Q: What does r²SCAN give for MoW3Se4S4 (space group P-6m2) (remark: signs depend on the cell's orientation)?
A: The nonlinear optical coefficient d22 is 17.1 pm/V.

Task: estimate the r²SCAN result for Ba2PO4I (space group P2_1/c).
Answer: mean Bader atomic volume of barium 26.6 Å^3, mean Bader atomic volume of phosphorus 2.8 Å^3, mean Bader atomic volume of oxygen 16.4 Å^3 and mean Bader atomic volume of iodine 59.2 Å^3

Q: What does r2SCAN+rVV10 give for AcIn2CsI6 (space group R3)?
A: The mean atomic volume is 50.2 Å^3/atom.

Q: What does HSE give for palladium dioxide (space group P-3m1)?
A: The calculated smallest valence-to-conduction band separation at the same k-point is 2.83 eV and the calculated E_g^SOC is 2.44 eV.